Computed values

Within r2SCAN+rVV10, Sb(BO₃)(TeO₃) (P3) is found to have a net magnetic moment of 0.00 μB per formula unit.

Within v2-sregTM, Co3AlCu3 (Imm2) (remark: another spin order may be lower) is found to have a net magnetic moment of 4.77 μB/formula unit.

Within r2SCAN+rVV10, Zr₃SnB (Pm-3m) is found to have a total magnetic moment of 0.00 μB per formula unit.

Within DFT-r2SCAN, PtTi₉O₂₀ (Cmmm) is found to have a total spin moment of 0.00 μB/formula unit.